Simulation summary

compound & space group & case & theory & remark & result & measured \\
\hline
K₂Mn(SO₄)F₃ & P2₁/c & - & r2SCAN+U & - & elastic constant (C44) 11.7 GPa; elastic constant (C55) 10.3 GPa; elastic constant (C66) 12.6 GPa; elastic constant (C15) -2.4 GPa; elastic constant (C25) 2.1 GPa; elastic constant (C35) 2.4 GPa & - \\
CuZnSi2O6 & C2/c & - & r2SCAN+U & - & field gradient Vzz (Cu) 21.6 ×10²¹ V/m²; field gradient's asymmetry (Cu) 0.03; quadrupole coupling size (Cu) 115 MHz; highest NQR line (Cu) 57.4 MHz; field gradient Vzz (Zn) -10.6 ×10²¹ V/m²; field gradient's asymmetry (Zn) 0.32 & - \\
YTa₇O₁₉ (yttrium heptatantalate) & P6̄c2 & - & PET-OMAD-S+D3(BJ) (machine-learned potential) & - & volume 12 Å³/atom & - \\
SiSnO₄ & P2₁/c & - & GGA-PBEsol & - & volume 10 Å³/atom & - \\
Ga3AlAs3Sb & R3m & -2.4% biaxial strain in the (0001) plane & r²SCAN & - & energy relative to the unstrained cell 14.66 meV/atom; mean in-plane stress, positive in tension -4.109 GPa & - \\
Ca₂InAlSe₅ & Cmc2₁ & at a temperature of 300 K & r2SCAN+rVV10 & - & frequency below which heat is carried (50%) 47 cm-1; frequency below which heat is carried (90%) 156 cm-1 & - \\
Ba₃SrBi₂O₉ & P3̄m1 & conduction electrons & r2SCAN + spin-orbit coupling & The undoped crystal's own electrons and holes change the coefficient by 10 μV/K or more up to 10¹⁹ per cm³ at 900 K, and the second set's often at heavier doping and lower temperature too. Those values hang on the gap, and on giving electrons and holes the same relaxation time. r2SCAN usually makes a gap too narrow & highest power factor over relaxation time (300 K) 2.1 ×10¹⁰ W/(m K² s); highest power factor over relaxation time (600 K) 5.7 ×10¹⁰ W/(m K² s); highest power factor over relaxation time (900 K) 10 ×10¹⁰ W/(m K² s) & - \\
Mg2HgCdS4 & I-42m & - & r2SCAN+rVV10 & - & volume 24 Å³/atom & - \\
Ca₄SnSb & P4/mmm & - & r²SCAN & - & bulk modulus 36 GPa & - \\
amorphous hafnium silicate with a crystalline HfMo overlayer, with 7 O/nm² at the interface & - & - & r2SCAN with HSE06 band edges & a learned potential made the glass; doubtful & hole barrier 4.622 eV & - \\
Na₂LaTcN₄ & Pmn2₁ & - & r2SCAN shifted to the HSE06 gap & - & refractive index at long wavelengths 2.38; electronic permittivity 5.66; refractive index at 589 nm 2.57; birefringence at long wavelengths 0.207; birefringence at 589 nm 0.278; Abbe number 8.3 & - \\
NpS₂ & P4/nmm & As at the S position (8-fold site), on 1 of 16 sublattice sites & HSE06 & - & net spin moment of the cell 30.99 μB; largest spin moment on one atom 3.524 μB & - \\
LiScSn & F-43m & - & the relaxation of a second structure type (r2SCAN) & - & theoretical change of the functional's gap to the ZrBeSi-type form 0.00 eV; change of volume to the ZrBeSi-type form -3.5 % & - \\
Nb₄Ge₂CN & P3̄m1 & - & r²SCAN & - & states at the Fermi level per eV per atom of its element (Nb 4d) 0.52; states at the Fermi level per eV per atom of its element (Ge 4s) 0.025; states at the Fermi level per eV per atom of its element (Ge 4p) 0.22; states at the Fermi level per eV per atom of its element (C 2p) 0.10; states at the Fermi level per eV per atom of its element (N 2p) 0.11 & - \\
R-3c LaAlO3(11-20) on Fdd2 Au2O3(010) & - & - & r2SCAN+rVV10 with HSE06 band edges & - & valence offset (film less substrate) -0.425 eV; conduction offset (film less substrate) 2.32 eV & - \\
CdSn₂Te₃ & I4/mmm & neutral antisite Te on the Sn sublattice, calculated in a cell of 30 atoms & GGA-PBEsol & - & density of states within about 0.4 eV of the Fermi level 0.287 states/eV per atom & - \\
Chevrel phase CeMo₆S₈ & - & (011̄2) face & r2SCAN+rVV10 & - & work function 5.1 eV & - \\
BaCuV₂O₇ & Pnma & - & r²SCAN & - & rms displacement at 298 K (V, a) 0.091 Å; rms displacement at 298 K (V, b) 0.075 Å; rms displacement at 298 K (V, c) 0.070 Å; rms displacement at 298 K (O, a) 0.119 Å; rms displacement at 298 K (O, b) 0.108 Å; rms displacement at 298 K (O, c) 0.109 Å & - \\
Ba3AsPO2Se6 & P3m1 & - & r²SCAN & doubtful & hole mass (harmonic mean over directions) 0.678 m_e & - \\
L21 Pd₂ZrAl & - & (100) face, half a layer of Pd termination above ZrAl & r²SCAN & - & tensile surface stress averaged over directions 2.5 N/m & - \\
Si2N2O & - & Al migration by the interstitial mechanism, orthorhombic, charge +1 & CCSD(T) embedded in RPA+ & this method missed its lab check & migration barrier (along [0 0 1]) 0.62 eV & - \\
TbIrSe₃ & Cmcm & - & HSE06 & 4f levels left out & theoretical least direct gap 0.73 eV; theoretical band gap with spin-orbit coupling 0.66 eV & - \\
Bi₂ZnTiO₆ (bismuth zinc titanate) & Pc & - & r2SCAN, at 0 K, by one route & - & spontaneous polarisation 142.8 μC/cm² & - \\
Ba₆BiP₃ & P2₁/m & - & r2SCAN+rVV10 & - & bulk modulus 29 GPa & - \\
As₂SeSBr₂ & Pm & - & RPA@r2SCAN & - & formation energy -0.3 eV/atom & - \\
Zr2TiAuN & P4/mmm & - & r²SCAN & - & elastic constant (C11) 324 GPa; elastic constant (C12) 92.3 GPa; elastic constant (C13) 95.3 GPa; elastic constant (C33) 348 GPa; elastic constant (C44) 74.4 GPa; elastic constant (C66) 75.6 GPa & - \\
Fe(SCN)2 & C2/m & - & r2SCAN+rVV10 & - & barrier to sliding 3.38 meV/Å² & - \\
cubic zirconium pyrovanadate & Pa3̄ & - & r²SCAN & - & highest phonon frequency 1047 cm-1; mean phonon frequency 388 cm-1; Debye temperature of the mean phonon frequency 744 K; widest phonon gap 217 cm-1; zero point energy 72.2 meV/atom; isochoric specific heat at 298 K 0.603 J/(g K) & - \\
ScInN2 & P-421m & 2 + 2 superlattice & r²SCAN & - & volume 16 Å³/atom & - \\
Ca₅(BO₃)₃F & Cm & antisite O on the F sublattice & r2SCAN with HSE06 band edges & further charges may be stable & emission width at 300 K (electron capture at charge 0) 0.73 eV & - \\
zinc-blende mercury(II) selenide & F4̄3m & - & PBE0 & - & Debye temperature 156 K & Debye temperature 151 K (zincblende, from elastic constants, low-temperature limit) \\
Ca₃AgHf₃F₂₀ & P6₃/m & - & HSE06 & - & theoretical band gap 2.8 eV & - \\